First-principles data

Ag2TlGaSSe3 (space group P1) by PBEsol → cell volume V 203.0 Å³, number of atoms in the cell 8
sodium hexafluoroarsenate(V) (space group Fm-3m) by PBEsol+D3 → conventional cell volume 536.4 Å³, number of atoms in the cell 32
chalcopyrite copper aluminium ditelluride by PET-MAD-S 1.6 (machine-learned potential) → volume of the conventional unit cell 438.8 Å³, number of formula units Z 4
NbZr2O6 (space group Immm) by LAK → cell volume (Z = 2) 201.1 Å³